We ran r2SCAN with HSE06 band edges on a native O interstitial (O(i)) in IrV3O9 (No. 15) (in the growth that favours it most) (remark: further charges may be stable) and found that its formation energy at the VBM for charge state -1 is 2.29 eV and its formation energy at the VBM for charge state -2 is 2.76 eV. We ran r2SCAN with spin–orbit coupling on electrons as charge carriers in ScSbTe3 (No. 62) (remark: The undoped crystal's own electrons and holes change the coefficient by 10 μV/K or more up to 10¹⁸ per cm³ at 600 K and up to 10¹⁹ at 900 K, and the second set's often at heavier doping and lower temperature too. Those values hang on the gap, and on giving electrons and holes the same relaxation time. r2SCAN usually makes a gap too narrow. HSE06 gives these bands a gap of 0.95 eV) and found that its thermopower at 600 K for a doping level of 1e+18 cm⁻³ is -576 μV/K, its thermopower at 600 K for a doping level of 1e+19 cm⁻³ is -394 μV/K, its thermopower at 600 K for a doping level of 1e+20 cm⁻³ is -200 μV/K and its thermopower at 600 K for a doping level of 1e+21 cm⁻³ is -53 μV/K. We ran r2SCAN+U on NiV3(PO4)6 (P1) and found that its N_v at 300 K is 2.7e+20 cm⁻³, its VB1–VB2 splitting in the spin channel of the VBM is 0.28 eV and its magnitude of the VBM offset between spin channels is 0.37 eV. When electrons in C26H32N4O8Zn (P-1) is calculated with r2SCAN with spin–orbit coupling, the thermopower at 600 K for a doping level of 1e+18 cm⁻³ is -725 μV/K, the thermopower at 600 K for a doping level of 1e+19 cm⁻³ is -526 μV/K, the thermopower at 600 K for a doping level of 1e+20 cm⁻³ is -327 μV/K and the thermopower at 600 K for a doping level of 1e+21 cm⁻³ is -122 μV/K. When CsRbHCl (No. 160) is calculated with HSE06, the calculated direct band gap is 4.528 eV. We ran r2SCAN+rVV10 on α-Sb2Te3 and found that its electric field gradient V_zz at Sb is 0.98 ×10²¹ V/m², its Sb quadrupolar asymmetry parameter η_Q is 0.00, its Sb quadrupolar coupling constant C_Q (absolute value) is 12.8 MHz and its highest Sb NQR frequency is 3.85 MHz. When HfMnPd6 (No. 123) is calculated with PBEsol+DMFT, the calculated energy gap is 0.0 eV. When MgAsSe3 (R-3) is calculated with HSE06, the calculated minimum direct band gap is 2.41 eV and the calculated band gap with SOC is 2.30 eV. We ran r2SCAN on a (010) slab of Lu3Pd (No. 62) and found that its γ_surf is 1.2 J/m². We ran HSEsol on In2AlSb3 (I-4m2) and found that its calculated energy gap is 1.0 eV. We ran r2SCAN on Pb2ZrS4 (No. 55) and found that its enthalpy of formation is -1.1 eV atom⁻¹. We ran HSE06 on antisite Si on the Mg sublattice (SiMg) in MgCdSi2As4 (No. 82) and found that its (2+/+) charge transition level above the VBM is 1.03 eV, its (2+/+) charge transition level below the CBM is 0.86 eV, its (+/0) charge transition level above the VBM is 1.24 eV and its (+/0) charge transition level below the CBM is 0.65 eV. We ran r2SCAN on Ni2In3 (No. 164) (-1.6% uniaxial strain along [11-20]) (remark: without LO-TO splitting) and found that its highest phonon wavenumber at q = 0 (without LO–TO splitting) is 207 1/cm. We ran PET-OMat-S (machine-learned potential) on Co2FeGe (No. 221) and found that its mean atomic volume is 12 A^3/atom. We ran HSE06 with spin–orbit coupling on electrons as charge carriers in BaBi2O6 (No. 162) and found that its peak relaxation-time-normalized power factor at 300 K is 2.8 ×10¹⁰ W/(m K² s), its peak relaxation-time-normalized power factor at 600 K is 7.6 ×10¹⁰ W/(m K² s) and its peak relaxation-time-normalized power factor at 900 K is 13 ×10¹⁰ W/(m K² s). We ran r2SCAN on RuIrZnGa (No. 216) and found that its absolute value of the spin moment μ_S at the Ru site (SOC included) is 0.00 Bohr magnetons and its total spin moment (SOC included) is 0.00 μB per formula unit. When positive charge carriers (holes) in Mo3Al8 (No. 12) is calculated with HSE06 with spin–orbit coupling, the thermopower at 300 K for a doping level of 1e+18 cm⁻³ is 167 μV/K, the thermopower at 300 K for a doping level of 1e+19 cm⁻³ is 344 μV/K, the thermopower at 300 K for a doping level of 1e+20 cm⁻³ is 170 μV/K and the thermopower at 300 K for a doping level of 1e+21 cm⁻³ is 63 μV/K. When ZrSn2S4Se2 (No. 8) is calculated with PET-OMat-S+D3(BJ) (machine-learned potential) (remark: without LO-TO splitting), the highest phonon wavenumber at q = 0 (without LO–TO splitting) is 320 1/cm. When CoAl3O6 (No. 146) is calculated with r2SCAN+U, the electronic contribution to the dielectric constant is 4.02, the ionic dielectric constant ε_ion is 5.59, the refr. index is 2.01, the double refraction is 0.007, the below-gap reflectance is 0.112 and the α_el is 10.2 Å³ per formula unit. When Zn (P63/mmc) is measured, the electron–phonon coupling constant is 0.38 (by McMillan's formula, from measured Tc with mu* = 0.13) and the superconducting temperature is 0.91 K (hexagonal). When hcp Zn (P63/mmc) is calculated with r2SCAN, the electron-phonon coupling strength is 0.46, the partial λ of the lowest three phonon branches relative to λ_tot is 71 %, the superconducting transition temperature is 0.48 K, the superconducting critical temperature T_c (anisotropic calculation) is 0.65 K, the McMillan superconducting critical temperature is 0.56 K and the Allen-Dynes superconducting critical temperature is 0.57 K. When CsRuV2O8 (No. 12) is calculated with r2SCAN, the VB1–VB2 splitting in the spin channel of the VBM is 0.02 eV. We ran r2SCAN on RbNaBi2O4 (C2) and found that its convex hull distance ΔE_hull is 40 meV atom⁻¹, its cohesive energy (E_coh) is 3.65 eV atom⁻¹, its D_calc is 6.06 g/cc and its ΔE_f with SOC is -1.342 eV atom⁻¹. We ran HSE06 on Zr2PdCu (No. 123) and found that its density of states within about 0.2 eV of the Fermi energy is 0.724 states/eV per atom and its avg. Fermi velocity v_F is 3.537 10⁵ m/s. We ran r2SCAN on TiTaVIr (No. 216) and found that its mean atomic volume is 15 A^3/atom.